Computed values

When Rb2Cd2SbP in P-6m2 is calculated with r²SCAN+rVV10, the formation enthalpy is -0.43 eV per atom.

When LaRh3B2 in P6/mmm is calculated with PBEsol, the formation enthalpy is -0.70 eV per atom.

When InGaSb2 in P3m1 is calculated with LDA, the formation enthalpy is -0.08 eV per atom.

When KScPuCl6 in P-31c is calculated with r²SCAN+rVV10, the formation enthalpy is -2.40 eV per atom.

When Mn4OF6 in P4_2/nmc is calculated with r²SCAN+U, the formation enthalpy is -2.77 eV per atom.

We ran MS0 on InAlSb2 in P6_3mc (remark: doubtful: it includes the strain energy of another functional's geometry) and found that its formation enthalpy is 0.03 eV per atom.

We ran MS2 on β-iron monoboride in Pnma and found that its formation enthalpy is -0.26 eV per atom. In the lab, it shows a formation enthalpy of -71.1 kJ/mol (orthorhombic, 298.15 K).

We ran r²SCAN+rVV10 on Ca4Fe4P4CN3 in I4mm and found that its formation enthalpy is -0.85 eV per atom.

When MgZnMn4S8 in I-4m2 is calculated with r2SCAN, the formation enthalpy is -0.98 eV per atom.

We ran HSE06 on CaMgSc2Zn4 in R-3m (remark: doubtful: it includes the strain energy of another functional's geometry) and found that its formation enthalpy is -0.22 eV per atom.

We ran r2SCAN on Ba2NiSn6 in P-3m1 and found that its formation enthalpy is -0.47 eV per atom.

When Hf3Rh in Pm-3n is calculated with PBEsol, the formation enthalpy is -0.32 eV per atom.